Compound; Space group; Functional; Remark; Result
CsKGaInCl6; R3, no. 146; DFT-r2SCAN; -; "unit-cell volume (hexagonal axes) 907.1 Å³; number of formula units Z 3"
Sr3MnSnO7; I4mm, no. 107; DFT-PBEsol; not the ground state; "unit-cell volume 313.3 Å³; number of atoms in the cell 24"
Sc2InN3; P-3m1; SevenNet-0 (machine-learned potential); -; "unit-cell volume 71.25 Å³; number of formula units Z 1; volume per atom 11.88 Å³"
KNa2YCl6; R3, no. 146; r²SCAN+rVV10; -; "unit-cell volume (hexagonal axes) 822.0 Å³; number of atoms in the cell 30"
GeSi2; C2/m; PET-OMat-S (machine-learned potential); -; unit-cell volume (Z = 4) 256.6 Å³
Ca2PtPd; P4/mmm, no. 123; PET-OMat-S (machine-learned potential); -; unit-cell volume (Z = 1) 86.42 Å³
Ni8PdCu; P4/m, no. 83; r²SCAN+rVV10; -; unit-cell volume (10 atoms) 109.6 Å³
MnFe2Ni2; P4/mmm; MEAM (force field); -; "unit-cell volume 116.7 Å³; number of formula units Z 2"
In2HgTe2; P21/m; PET-OMAD-S (machine-learned potential); -; unit-cell volume (10 atoms) 295.5 Å³
BaSrZr2O6; Amm2, no. 38; WC; -; "unit-cell volume 288.5 Å³; number of atoms in the cell 20"
Cu15Mg6Cd4Sb5O30; P-1, no. 2; r²SCAN+rVV10; -; "unit-cell volume 746.4 Å³; number of atoms in the cell 60"
Ta3NbMo2C6; P3m1; DFT-HSE06; -; "unit-cell volume 128.6 Å³; number of formula units Z 1"
CoAl12; I4/mmm, no. 139; DFT-r2SCAN; -; unit-cell volume (Z = 2) 396.0 Å³
HoPt2; Fd-3m; DFT (LDA); -; "unit-cell volume 423.4 Å³; number of atoms in the cell 24"
In2SSe2; Immm, no. 71; PET-OMat-S (machine-learned potential); -; "unit-cell volume 259.1 Å³; number of formula units Z 2"
Ag8Sn; I4/mmm, no. 139; DFT-HSE06; -; "unit-cell volume 329.7 Å³; number of formula units Z 2"